Computed values

* AgCu4Ir (#156), uniaxial strain ε = +3% along [11-20]: HISS (remark: doubtful: the average over energy may be far from the value at the Fermi level itself, and can even change the other way) density of states within about 0.2 eV of the Fermi level 0.329 states/eV per atom
* RhK3Cl6 (#14): r2SCAN+rVV10 elastic constant (C44) 13.8 GPa, elastic constant (C55) 11.9 GPa, elastic constant (C66) 11.9 GPa, elastic constant (C15) 0.5 GPa, elastic constant (C25) 0.0 GPa, elastic constant (C35) 0.3 GPa
* CdGeAsP (Cc): r2SCAN+SOC (remark: The undoped crystal's own electrons and holes change the coefficient by 10 μV/K or more up to 10¹⁸ per cm³ at 900 K, and the second set's often at heavier doping and lower temperature too. Those values hang on the gap, and on giving electrons and holes the same relaxation time. r2SCAN usually makes a gap too narrow. HSE06 gives these bands a gap of 1.06 eV) undoped conductivity over relaxation time (best conducting, 600 K) 0.0058 ×10¹⁸ per Ω m s, undoped conductivity over relaxation time (best conducting, 900 K) 0.088 ×10¹⁸ per Ω m s, undoped conductivity over relaxation time (second, 600 K) 0.0043 ×10¹⁸ per Ω m s, undoped conductivity over relaxation time (second, 900 K) 0.070 ×10¹⁸ per Ω m s, undoped conductivity over relaxation time (third, 600 K) 0.0043 ×10¹⁸ per Ω m s, undoped conductivity over relaxation time (third, 900 K) 0.070 ×10¹⁸ per Ω m s
* beta-lithium sulfate (#14): r²SCAN strongest infrared line 1101 cm-1, strongest infrared line's intensity 697 km/mol, total infrared intensity 3622 km/mol, highest polar longitudinal frequency 1227 cm-1
* Fe5Si (#164): r²SCAN shear modulus 49.0 GPa, Young's modulus 135 GPa, Poisson ratio 0.37, density 7.42 g/cm³, hydrostatic bulk modulus 177 GPa, universal anisotropy index 19
* C16H24N2NiO14S2 (P-1): r2SCAN+rVV10 electrons per atom (filled shells, C 2p) 2.7, band centre from the valence band top (filled shells, C 2p) -5.44 eV, electrons per atom (filled shells, O 2p) 4.8, band centre from the valence band top (filled shells, O 2p) -4.38 eV, electrons per atom (filled shells, S 3p) 3.8, band centre from the valence band top (filled shells, S 3p) -3.00 eV
* AlZn2Pd4Y (#166): r²SCAN reflectance (450 nm) 40 %, reflectance (550 nm) 57 %, reflectance (633 nm) 68 %, reflectance (650 nm) 69 %
* WC-type MoP(0001) on a M'-GdTaO4(001) substrate: r2SCAN+rVV10 with HSE06 band edges (remark: this method failed a lab check: a barrier's change between two metals on one substrate; 4f levels left out) electron barrier 1.78 eV, hole barrier 3.82 eV
* InZn4As3 (#166): r²SCAN elastic constant (C11) 103 GPa, elastic constant (C12) 36.0 GPa, elastic constant (C13) 20.3 GPa, elastic constant (C33) 54.8 GPa, elastic constant (C44) 15.5 GPa, elastic constant (C14) 6.6 GPa
* Fe4ZrP12 (#204): r²SCAN electrons per atom (filled shells, Zr 4d) 2.9, band centre from the Fermi level (filled shells, Zr 4d) -3.96 eV, electrons per atom (filled shells, Fe 3d) 7.1, band centre from the Fermi level (filled shells, Fe 3d) -2.17 eV, electrons per atom (filled shells, P 3p) 3.4, band centre from the Fermi level (filled shells, P 3p) -4.60 eV
* CoSnF6 (I4/m), spins ferromagnetic: vdW-DF-cx (remark: doubtful: the run may have ended in a false, metastable or unconverged electronic or spin state) calculated band gap 0.00 eV
* BiLiCs2 (#63): r2SCAN+rVV10 volume 44.5 Å³/atom
* Am3CmV4O16 (#21): r²SCAN volume 14.3 Å³/atom
* Rb2PaTaO6 (P4mm): r²SCAN hole mass (in the ab plane) 1.9 m_e
* germanium telluride (110) (#63): r2SCAN+D4 surface energy 0.25 J/m2
* Pd2Li3H7 (#139), spin-orbit: if heavy: linear response in r2SCAN electron-phonon coupling λ 0.42